DFT results

* α-hafnium: DFT (r2SCAN) directionally averaged linear thermal expansion coefficient αL at 1000 K 6.7 10⁻⁶/K, directionally averaged linear thermal expansion coefficient αL at 1300 K 6.8 10⁻⁶/K
* CaTiNbIr2 (#119): DFT (r2SCAN) free-carrier plasma frequency 3.36 eV, RMS Fermi velocity 3.93 ×10⁵ m/s, ρλ 18.0 ×10⁻¹⁶ Ω m², lowest plasma frequency ωp 3.29 eV, ħω_p (max) 3.51 eV, electrical resistivity times electron mean free path (ρ·λ) for transport along the best axis 15.6 ×10⁻¹⁶ Ω m²